DFT results

When trigonal Zr2TaC3 (No. 164) is calculated with r2SCAN meta-GGA, the unit cell volume is 73.98 Å³ and the number of formula units Z is 1.
When MgZn3O4 (P-43m) is calculated with DFT (PBEsol), the unit cell volume (8 atoms) is 94.73 Å³.
When tetragonal ZrTaFe2 (No. 123) is calculated with SevenNet-0 (machine-learned potential), the unit cell volume is 61.11 Å³ and the number of atoms in the cell is 4.
When trigonal RaSr2As2 (No. 164) is calculated with r2SCAN+rVV10, the unit cell volume is 186.7 Å³ and the number of atoms in the cell is 5.
We ran PET-OMAD-S (machine-learned potential) on tetragonal Zr2Hf2C3N (No. 139) and found that its unit cell volume (16 atoms) is 195.9 Å³.
We ran r2SCAN meta-GGA on hexagonal ZrNbAs2 (No. 187) and found that its unit cell volume (Z = 2) is 154.4 Å³.
We ran SOGGA on tetragonal Ge2Sn2SeTe3 (No. 99) and found that its unit cell volume is 214.7 Å³ and its number of formula units Z is 1.
When wurtzite GaP (P63mc) is calculated with r2SCAN meta-GGA, the unit cell volume (4 atoms) is 80.91 Å³.